Ge/Si0.75Ge0.15625Sn0.09375 on Ge(001) by HSE06 with spin–orbit coupling → hole barrier from the first layer into the second 0.348 eV, calculated first layer's gap 0.716 eV
monoclinic Cd2SiF8 (C2/m, No. 12) by r2SCAN shifted to the HSE06 gap → refractive index at long wavelengths 1.49, electronic permittivity 2.21, refractive index at 589 nm 1.49, birefringence at long wavelengths 0.027, birefringence at 589 nm 0.029, Abbe number 87
monoclinic CsRb2LaF6 (C2/m, No. 12) by r2SCAN → electrons per atom (filled shells, Cs 5p) 5.9, band centre from the valence band top (filled shells, Cs 5p) -4.60 eV, electrons per atom (filled shells, Rb 4p) 6.0, band centre from the valence band top (filled shells, Rb 4p) -7.35 eV, electrons per atom (filled shells, La 5d) 1.0, band centre from the valence band top (filled shells, La 5d) -1.28 eV
BaPd2SnAs (P4/nmm) by r2SCAN → resistivity times mean free path along worst axis 23.0 ×10⁻¹⁶ Ω m²
CeZnN2 (R-3m) by r2SCAN with spin–orbit coupling → r2SCAN gap with the coupling 1.45 eV
monoclinic Ca3Cu4Si2 (C2/m, No. 12) by r2SCAN → elastic constant (C46) -9.7 GPa
WSnS2Te2 (Cm) by r2SCAN+rVV10 → lattice constant a 13.15 Å, lattice constant b 3.428 Å, lattice constant c 6.854 Å
Cd4TeSe3 (P-43m), interstitial Se by r2SCAN+rVV10 with HSE06 band edges → zero phonon line (electron capture at charge +1) 1.20 eV, relaxation energy (electron capture at charge +1) 0.25 eV, mean phonon energy (electron capture at charge +1) 21 meV, lower bound on the Huang Rhys factor (electron capture at charge +1) 12.0, classical barrier to nonradiative capture (electron capture at charge +1) 0.89 eV, emission peak if radiative (electron capture at charge +1) 0.95 eV
monoclinic Ba5(AsO4)2(SO4)S (Pm, No. 6) by r2SCAN → calculated least direct gap 3.12 eV
Pt3PdTe8 (R-3m) by PET-OMAD-S (machine-learned potential) (remark: doubtful: it includes the strain energy of another functional's geometry) → formation energy -0.30 eV/atom
monoclinic Th2Re2Si2C (C2/m, No. 12) by HSE06 with spin–orbit coupling → undoped conductivity over relaxation time (best conducting, 300 K) 47 ×10¹⁸ per Ω m s, undoped conductivity over relaxation time (best conducting, 600 K) 53 ×10¹⁸ per Ω m s, undoped conductivity over relaxation time (best conducting, 900 K) 62 ×10¹⁸ per Ω m s, undoped conductivity over relaxation time (second, 300 K) 31 ×10¹⁸ per Ω m s, undoped conductivity over relaxation time (second, 600 K) 36 ×10¹⁸ per Ω m s, undoped conductivity over relaxation time (second, 900 K) 42 ×10¹⁸ per Ω m s
triclinic BaDyFe4O7 (P1, No. 1), boron interstitial by r2SCAN+U (remark: 4f moments left out) → volume that one added B atom takes up 11.6 Å³, change of the cell's net moment with one B atom added -3 μB
rhombohedral ordered Hf0.75Ti0.25Se2 (R-3m, No. 166), P = 6 GPa by rev-vdW-DF2 → volume 21.8 Å³/atom
amorphous La2Si2O7, iron atom occupying a silicon site, site average by HSE06 (remark: this method failed its lab check; a learned potential made the glass) → effective correlation energy U (charge -1) 2.32 eV, effective correlation energy U (charge -2) 1.40 eV
cubic ordered ZnSe0.25S0.75 (P-43m, No. 215), zinc monovacancy, under the most favorable growth conditions for the defect by r2SCAN with HSE06 band edges (remark: further charges may be stable) → formation energy with Fermi level at valence band top (charge +4) 2.67 eV, formation energy with Fermi level at valence band top (charge +3) 1.97 eV, formation energy with Fermi level at valence band top (charge +2) 1.74 eV, formation energy with Fermi level at valence band top (charge +1) 2.53 eV, formation energy with Fermi level at valence band top (charge 0) 2.69 eV, formation energy with Fermi level at valence band top (charge -1) 3.10 eV
tetragonal ZnIn2SnP4 (I-42m, No. 121), hydrogen interstitial, under the most favorable growth conditions for the defect by r2SCAN with HSE06 band edges → formation energy with Fermi level in mid gap 1.37 eV
orthorhombic WO3 (Pnma, No. 62), n-type carriers by r2SCAN with spin–orbit coupling (remark: The undoped crystal's own electrons and holes change the coefficient by 10 μV/K or more up to 10¹⁸ per cm³ at 900 K, and the second set's often at heavier doping and lower temperature too. Those values hang on the gap, and on giving electrons and holes the same relaxation time. r2SCAN usually makes a gap too narrow. HSE06 gives these bands a gap of 1.95 eV) → Seebeck coefficient at 300 K (doping 1e+18 per cm³) -413 μV/K, Seebeck coefficient at 300 K (doping 1e+19 per cm³) -249 μV/K, Seebeck coefficient at 300 K (doping 1e+20 per cm³) -178 μV/K, Seebeck coefficient at 300 K (doping 1e+21 per cm³) -49 μV/K
interface between ZrCu5 and In2AsP(110) by r2SCAN with HSE06 band edges (remark: this method failed its lab check) → electron barrier -0.04 eV, hole barrier 0.80 eV
monoclinic SrFe2(SO3)4 (P2/m, No. 10) by HSE06 → calculated band gap 2.88 eV
monoclinic Rb2CoBr2F2 (C2/m, No. 12) by r2SCAN+U+rVV10 → net magnetic moment 0.43 μB/atom
orthorhombic Ti2NbAl5 (Pmmm, No. 47) by HSE12s → volume 15.9 Å³/atom
rhombohedral Ba2Pd2Al (R-3m, No. 166) by r2SCAN+rVV10 → magnetisation 0.056 T, spin polarisation at Fermi level 14 %
Li6Si2O7 (P-421m) by r2SCAN → largest shear thickness coupling k2 0.0 %, largest clamped film e31f 0.01 C/m², largest harvesting figure 0 GPa
monoclinic InTaSe4 (C2/m, No. 12) by r2SCAN+rVV10 → exfoliation energy 19.2 meV/Å², exfoliation energy 79 meV/atom, layer ionisation energy 5.69 eV
cubic TbCu4Cd (F-43m, No. 216) by r2SCAN → bulk modulus 115 GPa
rocksalt SmTe (Fm-3m, No. 225), 4f electrons not frozen in the core by PBE+U → bulk modulus 33 GPa; vs expt.: bulk modulus = 40 GPa (cubic)
orthorhombic BiMgO3 (Pnma, No. 62) by r2SCAN → states at the Fermi level 0.24 per eV per atom
trigonal BaMg2P2 (P-3m1, No. 164) by GW (G0W0@r2SCAN) → calculated band gap 2.15 eV
amorphous TiO2, silver atom occupying a titanium site, site average by HSE06 (remark: this method missed its lab check; a learned potential made the glass) → vertical level above valence band (charge 0 to -1) 2.92 eV, vertical level below conduction band (charge 0 to -1) 1.32 eV, vertical level above valence band (charge -1 to 0) 0.24 eV, vertical level below conduction band (charge -1 to 0) 4.01 eV, vertical level above valence band (charge -1 to -2) 3.10 eV, vertical level below conduction band (charge -1 to -2) 1.13 eV
tetragonal YHf4Zn5 (P4/mmm, No. 123) by r2SCAN → states at the Fermi level 0.37 per eV per atom
hexagonal Bi3(TeO6)(BO3) (P6_3, No. 173) by r2SCAN → bulk over shear modulus 1.88, longitudinal sound speed 3.95 km/s, transverse sound speed 2.20 km/s, mean sound speed 2.45 km/s, Debye temperature 302 K, minimum lattice thermal conductivity 0.80 W/(m K)
Co(0001)/YOF(0001) stack by r2SCAN+rVV10 with HSE06 band edges → electron barrier 3.08 eV